Calculated properties

[r2SCAN+rVV10] Sr5Bi2O2 (P4/mmm): effective mass of electrons in the (001) plane = 0.64 m_e, c-axis electron effective mass = 0.11 m_e